Simulation summary

Formula  Symmetry  Method  Photon energy at which the direct absorption coefficient reaches 1 μm⁻¹ [eV]  Calculated absorption edge offset above E_g [eV]  Photon energy at which the direct absorption coefficient reaches 10 μm⁻¹ [eV]  Direct contribution to the absorption coefficient at 589 nm [per μm]  Ideal PCE at 0.5 μm absorber thickness (direct transitions only) [%]
Ba3CuTi2O8  C2/m  r²SCAN shifted to the HSE06 gap  4.65  0.76  6.98  0.00  0.0
C5H2F2N2O3  P21/c  r²SCAN+rVV10 shifted to the HSE06 gap  3.20  0.18  3.25  0.00  2.6
Cs4ICl3  Cmmm  r²SCAN+rVV10 shifted to the HSE06 gap  5.46  0.21  5.97  0.00  0.0
C18H24N2O4  P-1  r²SCAN+rVV10 shifted to the HSE06 gap  5.74  0.37  5.91  0.00  0.0
Sr3FeO4F  I4/mcm  r²SCAN+U shifted to the HSE06 gap  4.59  0.13  5.19  0.00  0.0
C7H3Li2NO4  C2/c  r²SCAN+rVV10 shifted to the HSE06 gap  4.98  0.23  5.20  0.00  0.0
RbTl2ZnCl5  I4/mcm  r²SCAN+rVV10 shifted to the HSE06 gap  4.20  0.08  4.86  0.00  0.0
LaV(PO4)2  C2  r²SCAN+U shifted to the HSE06 gap  5.10  1.65  5.55  0.00  0.2
KSrF3  Pnma  r²SCAN shifted to the HSE06 gap  8.51  0.04  9.18  0.00  0.0
ramsdellite-type titanium dioxide  -  r²SCAN shifted to the HSE06 gap  4.28  0.14  4.55  0.00  0.0
CaMo2O4  Cmcm  r²SCAN+U shifted to the HSE06 gap  3.06  0.20  3.65  0.00  4.1
LaCe(AsO4)2  I-4m2  r²SCAN+U shifted to the HSE06 gap  4.98  1.33  7.36  0.00  0.0